r2SCAN+U run on Ni24Mg11SrO36 (Cmmm) finished: net moment per formula unit = 0.00 μB
DFT-r2SCAN run on ScCu5S4 (Pm) finished: net moment per formula unit = 0.00 μB
DFT-r2SCAN run on Fe5Ga2Si (C2/m) finished: net moment per formula unit = 12.71 μB
DFT-r2SCAN run on Zn2Si3O8 (P4332) finished: net moment per formula unit = 0.00 μB
DFT-PBEsol run on NiMgO2 (P4/mmm) finished: net moment per formula unit = 0.24 μB
rev-vdW-DF2 run on In2BeTe4 (I-4) finished: net moment per formula unit = 0.00 μB
DFT (LDA) run on rhombohedral LaFeO3 (R-3c) (remark: other calculations of this phase find no net moment) finished: net moment per formula unit = 3.94 μB
DFT-HSE06 run on monoclinic lithium manganese dioxide finished: net moment per formula unit = 0.00 μB
DFT-r2SCAN run on Au2CdO2 (C2/c) finished: net moment per formula unit = 0.00 μB
DFT-HSE06 run on CuAsSe (Pnma) finished: net moment per formula unit = 0.00 μB
DFT-r2SCAN run on BaPbAl4O14B4 (R-3) finished: net moment per formula unit = 0.00 μB
DFT-r2SCAN run on Y5Sb4 (Cmce) finished: net moment per formula unit = 2.49 μB